r2SCAN run on CuPd3F9 [#9] finished: stiffness matrix element C44 = 11.6 GPa, stiffness matrix element C55 = 17.8 GPa, stiffness matrix element C66 = 9.9 GPa, stiffness matrix element C15 = 2.1 GPa, stiffness matrix element C25 = -0.4 GPa, stiffness matrix element C35 = 9.1 GPa
r2SCAN run on ScZr [#63] finished: average QTAIM charge of Sc = 1.12 e, average QTAIM charge of Zr = -1.12 e
r2SCAN run on MgZrIrCu [#216] finished: abs. cross section per particle volume (small sphere in water, 400–700 nm) = 13 μm²/μm³, abs. cross section per particle volume (small sphere in water, 700–1350 nm) = 8.0 μm²/μm³
r2SCAN+rVV10 run on InHfSe2 [#160] finished: interband part of Im ε(ω) at a photon energy of 3 eV = 8.6, interband part of Im ε(ω) at a photon energy of 5 eV = 8.4
HSE06 run on 2H-tungsten diselenide [#194], Nb incorporated on the W sublattice adjacent to a W monovacancy (remark: another spin is within 0.1 eV) finished: defect magnetic moment μ in the q = 0 state = 3 μ_B, defect magnetic moment μ in the q = -1 state = 2 μ_B, defect magnetic moment μ in the q = -2 state = 1 μ_B, defect magnetic moment μ in the q = -3 state = 0 μ_B
r2SCAN run on Ge6S5Se [#164] finished: lowest zone-center optical phonon frequency (negative if imaginary) = -141.6 cm⁻¹
MACE-MPA-0 (machine-learned potential) run on 4H-elemental silver finished: lowest zone-center optical phonon frequency (negative if imaginary) = 45.79 cm⁻¹
r2SCAN+rVV10 shifted to the HSE06 gap run on RbAuH [#65] finished: calculated energy difference ΔE (absorption onset minus band gap) = 0.85 eV, direct absorption onset at α = 10 μm⁻¹ = 2.83 eV, 589 nm absorption coefficient due to k-conserving transitions = 2.6 per μm, ideal PCE at 0.5 μm absorber thickness (direct transitions only) = 10.7 %
r2SCAN+U+rVV10 run on MnIBr [#14] finished: average QTAIM charge of Mn = 1.28 e, average QTAIM charge of I = -0.59 e, average QTAIM charge of Br = -0.69 e
SevenNet-0 (machine-learned potential) run on A15 V3As [Pm-3n] finished: formation energy = -0.38 eV atom⁻¹
r2SCAN run on Pb3Ga3SbSi2O14 [#150] finished: EFG tensor eigenvalue Vzz for Pb = 12.7 ×10²¹ V/m², electric field gradient asymmetry η at the lead nucleus = 0.31, EFG tensor eigenvalue Vzz for Ga = -4.89 ×10²¹ V/m², electric field gradient asymmetry η at the gallium nucleus = 0.14, magnitude of CQ(Ga) = 20.2 MHz, highest-frequency Ga NQR line = 10.1 MHz
r2SCAN run on MnCo2Zn2 [#166] finished: formation energy = -0.07 eV atom⁻¹
HSE06 run on Y6RhSe5 [#12] finished: calculated band gap = 0.00 eV
optPBE-vdW run on AgZn2GaTe4 [#121] finished: calculated band gap = 0.48 eV
r2SCAN run on CaZn2 [Imma], (110) surface, ending in Zn over Ca finished: WF = 3.26 eV
r2SCAN+U run on TmCrTeO6 [P-31c] finished: u_rms of Tm along c at 298 K = 0.058 Å, 298 K rms displacement ⟨u_⊥c²⟩^(1/2) of thulium atoms = 0.066 Å, u_rms of Cr along c at 298 K = 0.066 Å, 298 K rms displacement ⟨u_⊥c²⟩^(1/2) of chromium atoms = 0.053 Å, u_rms of Te along c at 298 K = 0.057 Å, 298 K rms displacement ⟨u_⊥c²⟩^(1/2) of tellurium atoms = 0.049 Å
r2SCAN run on Cs2SrP2O7 [C2/c] finished: avg. Bader vol. (Cs) = 33.3 Å^3, avg. Bader vol. (Sr) = 17.5 Å^3, avg. Bader vol. (P) = 2.9 Å^3, avg. Bader vol. (O) = 17.0 Å^3
r2SCAN+rVV10 run on KCl (110) grown on Y2O3 (110) finished: work of separation = 0.547 J m-2, minimum atom–atom distance between film and substrate = 2.56 Å, dipole potential step across the interface = -0.252 eV
HSE06 run on BaDy2CoO5 [#62] (remark: 4f levels left out) finished: calculated smallest valence-to-conduction band separation at the same k-point = 3.85 eV
r2SCAN+rVV10 run on CsCl-type rubidium iodide finished: energy above hull (E_hull) = 0.0 meV/atom, E_coh = 2.85 eV atom⁻¹, crystallographic density Dx = 4.23 g/cm^3, ΔHf (incl. SOC) = -1.696 eV atom⁻¹ [lab value: RbI (B1, Fm-3m): formation enthalpy = -333.9 kJ/mol (298.15 K); RbI (Fm-3m): cohesive energy = 2.7 eV per atom; RbI (cubic, Fm-3m): density = 3.569 g/cm³ (single crystal, 260 K)]
r2SCAN+rVV10 with HSE06 band edges run on LaNbO4 (110) on CaMg2As2 (10-11) finished: valence band step from CaMg2As2 to LaNbO4 = -3.18 eV, conduction band step from CaMg2As2 to LaNbO4 = 0.239 eV
r2SCAN run on MgGa6Al [#123] finished: spectral reflectance R(λ) at 450 nm = 77 %, spectral reflectance R(λ) at 550 nm = 76 %, spectral reflectance R(λ) at 633 nm = 75 %, spectral reflectance R(λ) at 650 nm = 73 %
r2SCAN run on Sc4AgGa3 [#123] finished: temperature coefficient of resistivity at 300 K = 0.35 % per K, resistivity ρ at T = 77 K = 9.2 μΩ cm, lowest 8 nm nanowire resistivity among the three axes at 300 K = 68 μΩ cm, current-weighted carrier mean free path ℓ (300 K) = 4.6 nm, Drude lifetime τD at T = 300 K = 12 fs, electronic contribution to the thermal conductivity at 300 K (Wiedemann–Franz law) = 15 W m-1 K-1
r2SCAN run on Zr7O11N2 [P1] finished: powder d_eff = 2.25 pm/V, maximum second-order NLO coefficient d for co-polarized fundamental and SH waves = 4.54 pm/V, Miller's ratio = 0.024 pm/V
r2SCAN run on Y2Mg3Ag4 [#164] finished: average QTAIM charge of Y = 1.59 e, average QTAIM charge of Mg = 1.30 e, average QTAIM charge of Ag = -1.77 e
r2SCAN run on ZrNiSiP [#129] finished: EFG tensor eigenvalue Vzz for Zr = -0.42 ×10²¹ V/m², electric field gradient asymmetry η at the zirconium nucleus = 0.00, magnitude of CQ(Zr) = 1.77 MHz, highest-frequency Zr NQR line = 0.530 MHz, EFG tensor eigenvalue Vzz for Ni = 2.94 ×10²¹ V/m², electric field gradient asymmetry η at the nickel nucleus = 0.00
HSE06 + spin-orbit coupling run on Ge/Si0.8125Ge0.0625Sn0.125 on Ge(001) finished: valence band step from Si0.8125Ge0.0625Sn0.125 to Ge = 0.352 eV, calculated energy gap of Ge = 0.716 eV
r2SCAN+rVV10 run on LaMg2 (110) grown on La2SiO5 (10-1) finished: minimum atom–atom distance between film and substrate = 2.03 Å, dipole potential step across the interface = 1.00 eV
HSE06 run on Ba4AgAuO6 [#63], Ba-on-Ag antisite finished: trap level Et − Ev (−1/+1) = 2.09 eV, trap depth Ec − Et (−1/+1) = 0.97 eV
r2SCAN run on Pt3Ag2 [#139] finished: N(EF) with SOC = 1.10 per eV per atom
r2SCAN + spin-orbit coupling run on Tl6Br5F [C2/m] finished: valence-band spin splitting Δv = 0.00 meV, valence-band spin-splitting strength αv = 0.00 eV Å, SOC-induced conduction-band spin splitting = 0.00 meV, spin-splitting strength α in the conduction band = 0.00 eV Å
r2SCAN+rVV10 run on TiCoBi [#216] finished: crystallographic density Dx = 9.88 g/cm^3, ΔE vs. competing phases = -17 meV/atom, E_coh = 4.44 eV atom⁻¹